- zinc-blende InP in F4̄3m, Si–Mg complex (Si_In–Mg_In): r2SCAN relative energy of the most stable configuration found at 5.91 Å separation (q = 0, closest pair set to zero) 0.11 eV
- rock-salt MgO, vacancy–N complex (V_Mg–N_O): r2SCAN (remark: N_O–v_Mg can rearrange into a lower defect) relative energy of the most stable configuration found at 3.64 Å separation (q = -3, closest pair set to zero) -0.94 eV, relative energy of the most stable configuration found at 4.7 Å separation (q = -3, closest pair set to zero) -0.98 eV